Formula	Symmetry	Case	Theory	Remark	Cleavage energy [J/m²]
TaReS4	Pm	sheet, 2 layers	PET-OMat-S+D3(BJ) (machine-learned potential)	-	0.5
Sb2Ge3O9	P63/m	sheet, 2 layers	rev-vdW-DF2	-	0.7
BiSbTe3	P2/m, No. 10	free-standing 2D crystal, layer count 2	MACE-MPA-0 (machine-learned potential)	doubtful: it includes the strain energy of another functional's geometry	0.0
CuSnO2	P4mm	sheet, 3 layers	PBE+D3(BJ)	-	0.4
CdCl2	R-3m, No. 166	free-standing 2D crystal, layer count 1	LDA	-	0.2
TiPI	P3m1	sheet, 2 layers	PBE+D3(BJ)	-	0.6
beta-GaS	-	free-standing 2D crystal, layer count 3	PBE+D3(BJ)	-	0.3
Bi2Te3	R-3m, No. 166	free-standing 2D crystal, layer count 3	PET-MAD-S 1.6+D3(BJ) (machine-learned potential)	-	0.3
Sb4Se3Te3	Pm, No. 6	free-standing 2D crystal, layer count 1	PET-OMAD-S+D3(BJ) (machine-learned potential)	-	0.8
BAs	P63/mmc, No. 194	free-standing 2D crystal, layer count 2	rev-vdW-DF2	-	0.3
CdCl2-type NiCl2	-	free-standing 2D crystal, layer count 1	CHGNet 0.3.0+D3(BJ) (machine-learned potential)	-	0.3
In4Se3S	Pmn21, No. 31	free-standing 2D crystal, layer count 2	PET-MAD-S 1.6+D3(BJ) (machine-learned potential)	-	0.3
1T-SnS2	-	free-standing 2D crystal, layer count 2	PBE+D3(BJ)	-	0.3
Td-WSe2	Pmn21	sheet, 2 layers	PET-OMat-S+D3(BJ) (machine-learned potential)	-	0.6
GeBi2Se2Te2	R3m, No. 160	free-standing 2D crystal, layer count 1	LDA	-	0.3
Hf3SnSe2S6	C2/m	sheet, 2 layers	r²SCAN+D3(BJ)	-	0.3
Sn2ZnO3	P21/m, No. 11	free-standing 2D crystal, layer count 1	PBE+D3	-	0.3
MoReS3Se	Pmn21, No. 31	free-standing 2D crystal, layer count 1	PBE+D3(BJ)	-	0.6
TaSe2	P63/mmc, No. 194	free-standing 2D crystal, layer count 3	PBE+D3(BJ)	-	0.6
HfS3	P21/m, No. 11	free-standing 2D crystal, layer count 1	PBE+D3(BJ)	-	0.4
Sb2Se2Te	R3m, No. 160	free-standing 2D crystal, layer count 3	MACE-MPA-0+D3(BJ) (machine-learned potential)	-	0.4
ReSSe	P-3m1, No. 164	free-standing 2D crystal, layer count 2	PBE+D3(BJ)	-	0.8
In4Te2SeS	Cm, No. 8	free-standing 2D crystal, layer count 2	r²SCAN+D3(BJ)	-	0.3
BiSbSeTe2	P2/m, No. 10	free-standing 2D crystal, layer count 1	PBE+D3(BJ)	-	0.4